First-principles data

Crystal, Symmetry, Case, Theory, Remark, Result
C₂NbTi, R3̄m, "(101̄4) surface, slab: large", RPBE, -, RPBE ΔE_ads(*H) 0.11 eV
Mg3Ni2Ga, Fd-3m, (110) surface, RPBE, -, RPBE ΔE_ads(*H) -0.42 eV; RPBE-calculated adsorption energy E_ads for CO -1.41 eV; DFT-RPBE adsorption energy of atomic hydrogen minus that of CO 1.00 eV
Mg₂N₂Sr, P3̄m1, (0001) surface, RPBE, -, RPBE ΔE_ads(*H) -0.07 eV
Bi₈Cu₃Li₅Ni₈, R3̄m, (0001) surface, RPBE, relaxed again to a volume 9% larger than its try's, RPBE ΔE_ads(*H) 0.02 eV
Cu₂Ga₂Pa, I4/mmm, "(103) surface, slab: large", RPBE, -, RPBE ΔE_ads(*H) -0.259 eV; RPBE-calculated adsorption energy E_ads for CO -1.57 eV; DFT-RPBE adsorption energy of atomic hydrogen minus that of CO 1.31 eV